Calculated properties

r²SCAN+rVV10 run on monoclinic As2P (C2/m) finished: avg. Bader charge (As) = 0.10 e, avg. Bader charge (P) = -0.21 e
r2SCAN run on AgNbO3 (Cmcm) finished: avg. Bader charge (Ag) = 0.72 e, avg. Bader charge (Nb) = 2.91 e, avg. Bader charge (O) = -1.21 e
r2SCAN run on NaCl-type YS finished: avg. Bader charge (Y) = 1.73 e, avg. Bader charge (S) = -1.73 e
r²SCAN+rVV10 run on monoclinic Na2Pb3ZrTe6 (C2/m) finished: avg. Bader charge (Na) = 0.84 e, avg. Bader charge (Pb) = 0.79 e, avg. Bader charge (Zr) = 1.83 e, avg. Bader charge (Te) = -0.98 e